Computed values

[r2SCAN+rVV10] C8H20N4P2S2 (P21/c, #14): energy above hull (E_hull) = 147 meV per atom, cohesive energy of the solid = 4.07 eV per atom, calculated density = 1.37 g/cc
[DFT (r2SCAN)] caesium (Cs) (Im-3m, #229): energy above hull (E_hull) = 0.0 meV per atom, cohesive energy of the solid = 0.68 eV per atom, calculated density = 1.79 g/cc; vs observed: cohesive energy = 18.7 kcal/mol, density = 1.87 g/cm³ (given as relative density)
[r2SCAN+rVV10] C10H12AgN7O3 (P-1): energy above hull (E_hull) = 317 meV per atom, cohesive energy of the solid = 4.66 eV per atom, calculated density = 2.03 g/cc
[r2SCAN+rVV10] C2H3N3S (P21/c, #14): energy above hull (E_hull) = 223 meV per atom, cohesive energy of the solid = 4.41 eV per atom, calculated density = 1.73 g/cc
[DFT (r2SCAN)] bismuth orthoarsenate (BiAsO4) (Cmcm, #63): energy above hull (E_hull) = 12 meV per atom, cohesive energy of the solid = 4.17 eV per atom, calculated density = 6.54 g/cc, E_form (SOC) = -1.325 eV per atom; vs observed: BiAsO4 (phase not stated): density = 7.14 g/cm³, formation enthalpy = -795.21 kJ/mol (298.15 K)
[r2SCAN+rVV10] Tl2CdBr3F (Immm, #71): energy above hull (E_hull) = 50 meV per atom, cohesive energy of the solid = 2.90 eV per atom, calculated density = 6.44 g/cc, E_form (SOC) = -1.219 eV per atom
[DFT (r2SCAN)] TlPaTiO5 (C2/c): energy above hull (E_hull) = 37 meV per atom, cohesive energy of the solid = 6.47 eV per atom, calculated density = 6.75 g/cc, E_form (SOC) = -3.048 eV per atom
[r2SCAN+rVV10] RbCu2ThCl8 (P-1, #2): energy above hull (E_hull) = 100 meV per atom, cohesive energy of the solid = 3.86 eV per atom, calculated density = 3.65 g/cc, E_form (SOC) = -1.702 eV per atom
[r2SCAN+U] barium nickel niobate (Ba3NiNb2O9) (P-3m1, #164): energy above hull (E_hull) = 0.0 meV per atom, calculated density = 6.51 g/cc; vs observed: density = 6.554 g/cm³ (1:2 ordered hexagonal perovskite, theoretical density from lattice parameters)
[DFT (r2SCAN)] La2Si3O9 (C2/m, #12): energy above hull (E_hull) = 72 meV per atom, cohesive energy of the solid = 6.71 eV per atom, calculated density = 5.35 g/cc
[r2SCAN+rVV10] Ba2ZnBiSb (Cmc21, #36): energy above hull (E_hull) = 60 meV per atom, cohesive energy of the solid = 3.24 eV per atom, calculated density = 6.06 g/cc, E_form (SOC) = -0.941 eV per atom
[DFT (r2SCAN)] Ca3Co2H12 (P-3m1, #164): energy above hull (E_hull) = 0.0 meV per atom, cohesive energy of the solid = 3.07 eV per atom, calculated density = 2.69 g/cc